First-principles data

Cs3Sr2USe6 (space group C2/m)
functional: r²SCAN+rVV10
zz component of the Sr electric-field-gradient tensor in its principal axis system: 2.51 ×10²¹ V/m²
electric field gradient asymmetry η at the strontium nucleus: 0.23
size of the Sr NMR quadrupolar coupling CQ: 18.5 MHz
highest nuclear quadrupole resonance frequency of strontium: 3.07 MHz

nickel copper antimonide (NiCuSb2) (space group P-3m1, #164)
functional: PBEsol + spin-orbit coupling
plasma frequency along the a axis: 6.6 eV
c-axis plasma frequency: 5.2 eV

intermetallic AgFeRh4Al2 (space group P4/mmm, #123)
functional: MACE-MPA-0 (machine-learned potential)
cell volume per atom: 14.3 A^3/atom

cobalt manganese oxide (CoMn4O8) (space group R-3m, #166)
functional: r²SCAN+U
ratio of bulk to shear moduli (K/G): 1.86
speed of sound (longitudinal): 6.49 km s⁻¹
shear sound velocity: 3.64 km s⁻¹
Debye sound velocity vD: 4.05 km s⁻¹
Debye temperature θD: 532 K
κL,min: 1.5 W/m-K

ZrO2(100) [P4_2/nmc] on GeO2(110) [P4_2/mnm], fit 2
functional: r²SCAN+rVV10
W_sep: 1.50 J m-2
shortest film–substrate distance: 1.81 angstrom
potential step due to the interface dipole: -2.83 eV

a-(In2O3)0.68(Ga2O3)0.32
functional: r²SCAN+rVV10
remark: a learned potential made the glass
Cahill minimum lattice thermal conductivity at 300 K: 0.89 W/m-K
Cahill–Pohl κ_min(T → ∞): 0.99 W/m-K
speed of sound (longitudinal): 4.89 km s⁻¹
shear wave velocity: 2.48 km s⁻¹

PbMg2ZnSeTe3 (space group Amm2, #38)
functional: HSE06
lowest q = 0 optical phonon frequency ν_opt (minus sign if imaginary): 41.02 cm⁻¹

Rb4AuOBr (space group I4mm, #107)
functional: r²SCAN+rVV10
per-atom electron population of the occupied Br(4p) states: 5.7
Br 4p-band center vs. VBM (occupied states): -4.07 eV

1T-VSe2, at 0.5 GPa
functional: HISS
net magnetic moment μ: 0.44 μB/atom

ZrAl3-type MnPd3
functional: MS-B86bl
remark: not the ground state; doubtful: it includes the strain energy of another functional's geometry
E_form: -0.33 eV/atom

a-Si63N26H11 (2.630 g/cm3)
functional: r²SCAN with HSE06's shift
remark: a learned potential made the glass; this method failed a lab check: refractive index
refractive index at 633 nm: 3.342

cadmium gallium bromide (CdGaBr5) (space group C2/c, #15)
functional: r²SCAN+rVV10
E above hull: 73 meV atom⁻¹
cohesion energy: 2.59 eV/atom
density: 4.26 g/cm3

V2P5O16 (space group P2/c, #13), (001) surface, O-terminated, with PO beneath
functional: r²SCAN
outward relaxation of surface O atoms relative to the slab center: 0.12 angstrom

LuMnO3 (space group P63cm)
functional: r²SCAN+U
E_form: -3.04 eV/atom

Ru2MnGe (space group Fm-3m)
functional: r²SCAN
Ru RMS displacement per axis at 298 K: 0.058 angstrom
Mn RMS displacement per axis at 298 K: 0.058 angstrom
Ge RMS displacement per axis at 298 K: 0.062 angstrom

intermetallic BaIrZnGa2 (space group P4/mmm, #123), (101) surface, terminated by half a layer of ZnGa, with BaIrGa beneath
functional: r²SCAN
WF: 3.54 eV